Simulation summary

HSE06 run on GaScIn₂N₄ (space group I4/mmm, tetragonal), at 8 gigapascals finished: lowest zone-center optical phonon frequency (negative if imaginary) = -94.46 1/cm
PBEsol run on Fe₂MnPd (space group Fm3̄m, cubic) finished: lowest zone-center optical phonon frequency (negative if imaginary) = 211.9 1/cm
PET-OMat-S (machine-learned potential) run on ThCr2Si2-type SrCo₂Si₂ (space group I4/mmm, tetragonal) finished: lowest zone-center optical phonon frequency (negative if imaginary) = 150.0 1/cm
PBEsol run on Ba₃HfZrTiO₉ (space group P3m1, trigonal), (0001) plane strained biaxially by -1% finished: lowest zone-center optical phonon frequency (negative if imaginary) = 83.87 1/cm
MACE-MPA-0 (machine-learned potential) run on Ni₂CuIn₂ (space group P3m1, trigonal) finished: lowest zone-center optical phonon frequency (negative if imaginary) = 75.87 1/cm
PET-OMat-S+D3(BJ) (machine-learned potential) run on InGaS₂ (space group R3m, rhombohedral), +1% [0001] uniaxial strain, lateral dimensions fixed finished: lowest zone-center optical phonon frequency (negative if imaginary) = 22.39 1/cm
r2SCAN run on KRb₃Cl₄F₄ (space group Amm2, orthorhombic), applied [001]–[100] shear of +3.6% finished: lowest zone-center optical phonon frequency (negative if imaginary) = 46.88 1/cm
PBEsol run on ScAu2Si2 (space group I4/mmm) finished: lowest zone-center optical phonon frequency (negative if imaginary) = 40.84 1/cm
PBEsol run on BeHgZn₂Te₄ (space group R3m, rhombohedral) finished: lowest zone-center optical phonon frequency (negative if imaginary) = 22.79 1/cm
PBEsol run on SiC (space group P3m1), +1.5% uniaxial strain along [11-20] finished: lowest zone-center optical phonon frequency (negative if imaginary) = 161.7 1/cm
PBEsol+D3 run on CdI2-type SiS₂, +2.25% [112̄0] uniaxial strain, lateral dimensions fixed finished: lowest zone-center optical phonon frequency (negative if imaginary) = 232.0 1/cm
PBEsol run on Pt₂AgB (space group P3̄m1, trigonal) finished: lowest zone-center optical phonon frequency (negative if imaginary) = 101.9 1/cm, basal-plane resistivity due to electron-phonon scattering at room temperature = 20.72 micro-ohm cm, phonon-limited electrical resistivity ρ_c at room temperature = 12.03 micro-ohm cm, electron-phonon coupling parameter = 0.365, electron MFP at room temperature = 9.387 nm
PBEsol+U run on YCuS₂ (space group R3̄m, rhombohedral) finished: lowest zone-center optical phonon frequency (negative if imaginary) = 65.93 1/cm, ⟨ε_∞⟩ = 5.486, directionally averaged long-wavelength refractive index = 2.342, optical birefringence (extraordinary minus ordinary) = 0.122
r2SCAN run on TlCdInI₂Br₄ (space group C2, monoclinic) finished: lowest zone-center optical phonon frequency (negative if imaginary) = 26.48 1/cm, ⟨ε_∞⟩ = 4.062, directionally averaged long-wavelength refractive index = 2.016
PET-OMAD-S (machine-learned potential) run on Pb₂Sn₂Se₂TeS (space group Cm, monoclinic) finished: lowest zone-center optical phonon frequency (negative if imaginary) = 32.35 1/cm
LDA run on Sb₂Se₂Te (space group R3̄m, rhombohedral) finished: lowest zone-center optical phonon frequency (negative if imaginary) = 59.81 1/cm
PBEsol run on Y₂AlN₃ (space group Immm, orthorhombic), (010) plane strained biaxially by +1.6% finished: lowest zone-center optical phonon frequency (negative if imaginary) = -266.2 1/cm
PBEsol run on VCrPt4 (space group Pmmm), -3% uniaxial strain along [010] finished: lowest zone-center optical phonon frequency (negative if imaginary) = 77.68 1/cm
r2SCAN run on Pb₂CdSnSe₄ (space group R3m, rhombohedral), -1.6% strain applied along the [0001] axis finished: lowest zone-center optical phonon frequency (negative if imaginary) = 33.75 1/cm
r2SCAN+D3(BJ) run on CdAl₂SnO₆ (space group P3̄m1, trigonal) finished: lowest zone-center optical phonon frequency (negative if imaginary) = 56.64 1/cm
HSE06 run on CdMn2ZrO6 (space group R3) finished: lowest zone-center optical phonon frequency (negative if imaginary) = 123.2 1/cm
GFN1-xTB (tight binding) run on PbGe₈Si₃ (space group P3m1, trigonal), applied [11̄00]–[112̄0] shear of +2.25% finished: lowest zone-center optical phonon frequency (negative if imaginary) = 19.77 1/cm
PET-OMat-S (machine-learned potential) run on Fe₄Al₃Ge (space group P4/mmm, tetragonal) finished: lowest zone-center optical phonon frequency (negative if imaginary) = 115.2 1/cm
GFN1-xTB (tight binding) run on GaAs (space group P4₂/mnm, tetragonal), (001) plane strained biaxially by +3.6% finished: lowest zone-center optical phonon frequency (negative if imaginary) = 33.54 1/cm
EAM (force field) run on PdPt₅Ag₂ (space group Immm, orthorhombic), +1.6% [001] uniaxial strain, lateral dimensions fixed finished: lowest zone-center optical phonon frequency (negative if imaginary) = 61.58 1/cm
SevenNet-l3i5 (machine-learned potential) run on FeRh3Al2 (space group P4/mmm), +1.5% uniaxial strain along [100] finished: lowest zone-center optical phonon frequency (negative if imaginary) = 85.83 1/cm
HISS run on KRuF6 (space group R-3) finished: lowest zone-center optical phonon frequency (negative if imaginary) = 15.77 1/cm
r2SCAN run on BaNiSn3 (space group I4mm) finished: lowest zone-center optical phonon frequency (negative if imaginary) = 77.13 1/cm
HSE06+D3(BJ) run on TiSnPtS6 (space group P3m1) finished: lowest zone-center optical phonon frequency (negative if imaginary) = 29.85 1/cm
r2SCAN run on Ba2Zn4AlGaGe2 (space group Amm2), on the lattice of Ba2Zn4AlGaSn2 finished: lowest zone-center optical phonon frequency (negative if imaginary) = 45.66 1/cm
HSE06 run on PtPbPO₆ (space group P312, trigonal), cell parameters taken from PtPbAsO₆ finished: lowest zone-center optical phonon frequency (negative if imaginary) = 91.17 1/cm
vdW-DF3-opt1 run on Ti3Sn (space group Pm-3m) finished: lowest zone-center optical phonon frequency (negative if imaginary) = 160.5 1/cm